trigonal SrCaMg2Si2 (P-3m1)
functional: r2SCAN
stiffness coefficient c11: 112 GPa
stiffness coefficient c12: 28.8 GPa
stiffness coefficient c13: 27.7 GPa
stiffness coefficient c33: 47.0 GPa
stiffness coefficient c44: 38.9 GPa
stiffness coefficient c14: 1.5 GPa

K2NiF6 (Fm-3m)
functional: r2SCAN+U
K root mean square displacement (1D RMSD) at 298 K: 0.138 Å
Ni root mean square displacement (1D RMSD) at 298 K: 0.111 Å
F root mean square displacement (1D RMSD) at 298 K: 0.147 Å